Simulation summary

* monoclinic AlSiTe3 in C2/m: rVV10 cell volume V 601.6 Å³, number of formula units Z 4, volume per atom 30.08 Å³
* Co2Fe3 in C2/m: HSE06 cell volume V 119.0 Å³, number of formula units Z 2, volume per atom 11.90 Å³
* hexagonal AgZnZr in P-6m2: PBEsol cell volume V (Z = 1) 51.62 Å³, volume per atom 17.21 Å³
* orthorhombic Sc3TiZr in Amm2: r²SCAN cell volume V (Z = 2) 229.4 Å³, volume per atom 22.94 Å³
* triclinic Al5Cd in P-1: MACE-MPA-0 (machine-learned potential) (remark: doubtful) cell volume V (6 atoms) 105.8 Å³
* trigonal PtS2 in P-3m1: PBE+D3(BJ) cell volume V (Z = 1) 51.78 Å³
* monoclinic Au2GeHgS2Te2 in C2: r²SCAN cell volume V 463.3 Å³, number of formula units Z 2
* monoclinic Cu2S3Se in P21: r2SCAN+rVV10 cell volume V 200.0 Å³, number of formula units Z 2
* PbLa2O4 in Cmcm: BLYP cell volume V 536.0 Å³, number of formula units Z 4, volume per atom 19.14 Å³
* monoclinic GeN4SiZn2 in P21: r²SCAN cell volume V (16 atoms) 172.6 Å³, volume per atom 10.79 Å³
* SrMg5P4 in P-3m1: LDA cell volume V (10 atoms) 203.3 Å³
* orthorhombic Co4P4Tb3 in Pmmm: PBE cell volume V 170.2 Å³, number of formula units Z 1
* triclinic Mn3S4 in P-1: r2SCAN+rVV10 cell volume V (7 atoms) 125.6 Å³
* monoclinic AgCsI3K in P21/m: r2SCAN+rVV10 cell volume V (Z = 2) 523.6 Å³
* Sr2Si3O8 in C2/m: PBEsol cell volume V 294.3 Å³, number of formula units Z 2, volume per atom 11.32 Å³
* hexagonal LaNi4Zn in P-6m2: r²SCAN cell volume V (Z = 1) 87.36 Å³
* monoclinic Au8CuTi in C2/m: EAM (force field) cell volume V 334.0 Å³, number of formula units Z 2, volume per atom 16.70 Å³
* monoclinic C3H9ClPb in P21/m: HSE06+D3 cell volume V (Z = 2) 336.5 Å³
* monoclinic Al4GdNd3O12 in Pm: r²SCAN cell volume V (Z = 1) 211.2 Å³
* orthorhombic CrF6FrV in Imma: r2SCAN+U cell volume V 576.4 Å³, number of formula units Z 4, volume per atom 16.01 Å³
* trigonal HgSe3Sn2 in P-3m1: PET-OMat-S (machine-learned potential) cell volume V (12 atoms) 321.2 Å³
* rhombohedral CPbSSi in R3m: revPBE+D3(BJ)+SOC cell volume V (hexagonal axes, 12 atoms) 253.9 Å³, volume per atom 21.16 Å³
* orthorhombic NbSi6Ta2 in C222: PBEsol cell volume V 257.6 Å³, number of formula units Z 2, volume per atom 14.31 Å³
* tetragonal CoCu2Sc2 in I4/mmm: r²SCAN cell volume V 151.4 Å³, number of formula units Z 2, volume per atom 15.14 Å³